At the r²SCAN level, InNbO4 (space group Cmmm) shows a quadrupole coupling size (Nb) of 88.6 MHz and a highest NQR line (Nb) of 13.5 MHz. At the r²SCAN level, AlCu (space group I41/amd) shows a quadrupole coupling size (Al) of 0.232 MHz and a highest NQR line (Al) of 0.070 MHz. According to r²SCAN, AlCo9La2 (space group Cmmm) has a quadrupole coupling size (Al) of 7.84 MHz and a highest NQR line (Al) of 2.32 MHz. At the r²SCAN level, AlIr3Hf2 (space group P63/mmc) shows a quadrupole coupling size (Al) of 10.1 MHz and a highest NQR line (Al) of 3.04 MHz. At the r²SCAN level, NiHoGe (space group Pnma) shows a quadrupole coupling size (Ge) of 31.2 MHz and a highest NQR line (Ge) of 5.17 MHz. According to r²SCAN, CsBe2P3O10 (space group C2/c) has a quadrupole coupling size (Be) of 0.212 MHz and a highest NQR line (Be) of 0.111 MHz. According to r²SCAN, La2Ni4CuP3 (space group P-4m2) has a quadrupole coupling size (Cu) of 18.4 MHz and a highest NQR line (Cu) of 9.22 MHz. According to r2SCAN+rVV10, C22H20F4I2N4O2 (space group P-1) has a quadrupole coupling size (I) of 2219 MHz and a highest NQR line (I) of 665 MHz. At the r²SCAN level, K2ZnSe2O6 (space group R-3m) shows a quadrupole coupling size (O) of 8.30 MHz and a highest NQR line (O) of 2.48 MHz. According to r²SCAN, Al4GaMo (space group Cmc21) has a quadrupole coupling size (Ga) of 12.3 MHz and a highest NQR line (Ga) of 7.02 MHz. According to r2SCAN+rVV10, In2SrAs (space group Amm2) has a quadrupole coupling size (As) of 119 MHz and a highest NQR line (As) of 65.7 MHz. According to r2SCAN+U, HfMn2F8 (space group C2/m) has a quadrupole coupling size (Hf) of 1261 MHz and a highest NQR line (Hf) of 267 MHz. At the r2SCAN+rVV10 level, CdKRb2Br5 (space group I4/mcm) shows a quadrupole coupling size (K) of 0.350 MHz, a highest NQR line (K) of 0.175 MHz, a field gradient Vzz (Cd) of -2.53 ×10²¹ V/m² and a field gradient's asymmetry (Cd) of 0.00. At the r2SCAN+U level, rutile VO2 shows a quadrupole coupling size (O) of 1.59 MHz and a highest NQR line (O) of 0.470 MHz. According to r2SCAN+rVV10, VPdTe2 (space group Pmna) has a quadrupole coupling size (V) of 2.25 MHz and a highest NQR line (V) of 0.482 MHz. At the r²SCAN level, Hf6CoGe2 (space group P-62m) shows a quadrupole coupling size (Ge) of 26.8 MHz and a highest NQR line (Ge) of 4.46 MHz.